Computed values

formula	symmetry	method	remark	mean field temperature without 4f moments [K]	Curie Weiss temperature without 4f moments [K]	magnon bandwidth [meV]	fastest magnon speed [km/s]
TbMn4Al8	I4/mmm	r2SCAN meta-GGA	With all its spins parallel, the crystal lies 21 meV per spin above this order in r2SCAN, which is far less than in the model. So its spins don't follow the model, and none of these values can be relied on	1030	-851	320	110